{"formula": "Nb4N5 on InGaAs2(001)", "xc": "r2SCAN", "interfacial energy γ [J m⁻²]": 1.65}
{"formula": "C3Ca3CoN3", "sg": "No. 176", "xc": "r2SCAN", "EFG V_zz (Ca) [×10²¹ V/m²]": 2.83, "η_Q(Ca)": 0.41, "magnitude of the Ca quadrupole coupling constant [MHz]": 2.80, "frequency of the uppermost Ca NQR line [MHz]": 0.589, "EFG V_zz (Co) [×10²¹ V/m²]": 0.41, "η_Q(Co)": 0.00}